* Cu7Rh [Fm-3m, no. 225], neutral Cu_Rh defect, 32-atom cell, Rh-rich growth conditions: vdW-DF-cx (remark: doubtful: it includes the strain energy of another functional's geometry) defect formation energy -0.12 eV
* BaOsTeO6 [P312], neutral Ba interstitial, 27-atom cell, from the pure elements: DFT-r2SCAN (remark: doubtful) defect formation energy -1.80 eV
* KTe3O6F [R-3, no. 148], neutral V_F defect, 44 atoms per supercell, pure elements as reference: DFT-r2SCAN defect formation energy 4.58 eV
* orthorhombic perovskite HfBaS3, neutral V_Ba defect, Ba-rich limit: DFT-r2SCAN defect formation energy 7.89 eV